DFT results

Within r²SCAN, MnPt4Cd3 (Pmmm, No. 47) (remark: another spin order may be lower) is found to have a magnetic moment per formula unit of 4.70 μB.
Within r²SCAN, YNiAl2Si (Cmmm, No. 65) is found to have a magnetic moment per formula unit of 0.00 μB.
Within r²SCAN, MgNiGa4 (Cmcm) is found to have a magnetic moment per formula unit of 0.00 μB.
Hf3SiO8 (I-42m, No. 121) was studied in r2SCAN+rVV10, where its magnetic moment per formula unit equals 0.00 μB.
Within optB86b-vdW, Bi2AuO4I (C2/m, No. 12) is found to have a magnetic moment per formula unit of 0.00 μB.
Within rev-vdW-DF2, HfVTe4 (P2/m) is found to have a magnetic moment per formula unit of 1.36 μB.
Within r²SCAN, Pb2BeO3 (R32, No. 155) is found to have a magnetic moment per formula unit of 0.00 μB.
Within r2SCAN+D4, Te4O9 (R-3, No. 148) is found to have a magnetic moment per formula unit of 0.00 μB.